[r2SCAN+rVV10] cesium silver cadmium sulfide (CsAgCdS₂) (space group Cccm, No. 66): unit cell volume = 554.8 Å³, number of atoms in the cell = 20, volume per atom = 27.74 Å³
[r2SCAN+rVV10] CsK₂BP₂ (space group I4/mmm, No. 139): unit cell volume (Z = 2) = 402.1 Å³
[r2SCAN] ScZr3As4 (space group P4/mmm): unit cell volume = 162.6 Å³, number of atoms in the cell = 8
[PBE] intermetallic NbWMo (space group Fmm2, No. 42): unit cell volume (Z = 4) = 198.8 Å³
[LDA] GeSb₂Te₄ (space group R3m, No. 160): unit cell volume (hexagonal axes) = 627.9 Å³, number of atoms in the cell = 21
[r2SCAN] CsIO₃ (space group R3m, No. 160): unit cell volume (hexagonal axes) = 309.3 Å³, number of formula units Z = 3, volume per atom = 20.62 Å³
[r2SCAN] Hg2Pt3SnS6 (space group P-3m1): unit cell volume (Z = 1) = 247.2 Å³, volume per atom = 20.60 Å³
[HSE06] CuPt-ordered InGaAs2 (space group R3m): unit cell volume (hexagonal axes) = 308.4 Å³, number of atoms in the cell = 12
[r2SCAN] yttrium niobium oxide (Y₅Nb₂O₁₂) (space group C2/m, No. 12): unit cell volume (38 atoms) = 510.3 Å³
[r2SCAN] sodium tungsten oxide (Na₂WO₄) (space group P1̄, No. 2): unit cell volume = 218.0 Å³, number of atoms in the cell = 14, volume per atom = 15.57 Å³
[r2SCAN] strontium hafnium oxide (Sr₃Hf₂O₇) (space group Ccce, No. 68): unit cell volume (48 atoms) = 698.4 Å³, volume per atom = 14.55 Å³
[r2SCAN+U+rVV10] kusachiite (Bi₂CuO₄): unit cell volume = 413.3 Å³, number of atoms in the cell = 28
[MACE-MPA-0 (machine-learned potential)] intermetallic Fe₃Sn (space group P6₃/mmc, No. 194): unit cell volume = 113.4 Å³, number of formula units Z = 2
[r2SCAN] intermetallic AgZnIn₄ (space group I422, No. 97): unit cell volume (12 atoms) = 266.6 Å³
[PET-OMat-S (machine-learned potential)] potassium bismuth niobium oxide (K₂BiNbO₆) (space group P4/mmm, No. 123): unit cell volume (Z = 1) = 144.5 Å³
[PBEsol] intermetallic BaZnGa₂ (space group Cmcm, No. 63): unit cell volume = 358.4 Å³, number of formula units Z = 4
[PBE+D3(BJ)] ordered Sb₂Se₁.₂₅S₁.₇₅ (space group Pm, No. 6): unit cell volume (20 atoms) = 493.9 Å³
[r2SCAN] Ti4As5 (space group P-3m1): unit cell volume = 166.1 Å³, number of formula units Z = 1, volume per atom = 18.46 Å³
[GFN1-xTB (tight binding)] gallium aluminum arsenide (Ga₅AlAs₆) (space group P3m1, No. 156): unit cell volume (12 atoms) = 283.7 Å³
[PBEsol] silver gold mercury sulfide (AgAu₃Hg₄S₄) (space group P1̄, No. 2): unit cell volume (12 atoms) = 283.4 Å³
[SevenNet-l3i5 (machine-learned potential)] iron nickel aluminum boride (Fe₂NiAl₂B₂) (space group Cmmm, No. 65): unit cell volume = 140.9 Å³, number of formula units Z = 2, volume per atom = 10.06 Å³
[MACE-MPA-0 (machine-learned potential)] Sm2Ti2O5S2 (space group I4/mmm): unit cell volume = 343.4 Å³, number of formula units Z = 2
[r2SCAN] intermetallic RuNi₇ (space group Fm3̄m, No. 225): unit cell volume = 355.3 Å³, number of formula units Z = 4
[PBEsol] LaScO₂S (space group Cmcm, No. 63): unit cell volume (20 atoms) = 334.9 Å³